{"formula": "BaMgSi", "sg": "Pnma", "case": "(010) surface, 7.1 Å film", "xc": "HSE06 hybrid DFT", "surface electron affinity [eV]": 2.93}
{"formula": "hexagonal SrRh6As4", "sg": "P-6m2", "xc": "r2SCAN meta-GGA", "resistivity rise at 300 K [% per K]": 0.36, "resistivity at 77 K [μΩ cm]": 9.1, "resistivity of 8nm wire along best of three axes at 300 K [μΩ cm]": 75, "current weighted mean free path at 300 K [nm]": 3.8, "Drude lifetime at 300 K [fs]": 9.3, "electronic thermal conductivity by Wiedemann Franz at 300 K [W/(m K)]": 13}
{"formula": "WBr2Cl2", "sg": "C2/m", "xc": "r2SCAN+U+rVV10", "mean Bader charge (W) [e]": 1.94, "mean Bader charge (Br) [e]": -0.43, "mean Bader charge (Cl) [e]": -0.54}
{"formula": "thiogallate-type cadmium aluminum selenide", "xc": "r2SCAN meta-GGA", "remark": "signs depend on the cell's orientation", "second-harmonic coefficient (d14) [pm/V]": -15.5, "second-harmonic coefficient (d31) [pm/V]": -3.35}
{"formula": "monoclinic K2Pt(CN)4I2", "sg": "P2_1/c", "xc": "r2SCAN meta-GGA", "quadrupole coupling size (I) [MHz]": 1705, "highest NQR line (I) [MHz]": 510}
{"formula": "monoclinic Ge2SiS4", "sg": "P2_1/c", "case": "(0 1 0)-oriented surface, top layer S, then 2 S", "xc": "r2SCAN+rVV10", "computed gap at face [eV]": 2.50}
{"formula": "hexagonal Laves phase HfFe2", "xc": "r2SCAN meta-GGA", "sizes of spin moments (with spin-orbit coupling, Hf) [μB]": 0.58, "sizes of spin moments (with spin-orbit coupling, Fe) [μB]": 2.49, "net spin moment (with spin-orbit coupling) [μB per formula unit]": 3.67}
{"formula": "monoclinic C2H6CdO6 (cadmium formate dihydrate)", "sg": "P2_1/c", "case": "(0 0 1)-oriented surface, top layer HO, then half a plane of H, H and CO", "xc": "r2SCAN+rVV10", "surface energy [J/m2]": 0.33}
{"formula": "monoclinic C21H15BrO", "sg": "Cc", "xc": "HSE06 hybrid DFT", "computed band gap [eV]": 2.90}
{"formula": "monoclinic Ag3SbBr2Cl6", "sg": "C2/m", "xc": "HSE06 hybrid DFT", "computed band gap [eV]": 1.13}
{"formula": "hexagonal CaCdAsH", "sg": "P6_3mc", "xc": "PBEsol+D3(BJ)-ATM", "volume [Å³/atom]": 18.7}
{"formula": "rock-salt PbSe", "sg": "Fm-3m", "xc": "HSE06 + spin-orbit coupling", "undoped carriers of each sign (300 K) [per cm³]": 9.5e+16, "undoped carriers of each sign (600 K) [per cm³]": 1.5e+18, "undoped carriers of each sign (900 K) [per cm³]": 6.2e+18}